First-principles data

BaEr2NiO5 (Immm); r2SCAN+U (remark: 4f moments left out); total magnetic moment: 0.00 μB/formula unit